With PET-OMAD-S (machine-learned potential), we obtain for anti-NiAs-type NNb a unit cell volume of 41.80 Å³ and a number of atoms in the cell of 4.